| crystal | space group | method | compression modulus [GPa] |
|---|---|---|---|
| Ba6GeO8 | Fm-3m | rigid-ion Morse (force field) | 62 |
| Ba3CaGe2O8 | P-3m1 | r²SCAN | 84 |
| ZrAu3 | Pmmn | r2SCAN+rVV10 | 168 |
| CoFeRh4S8 | F-43m | r²SCAN | 106 |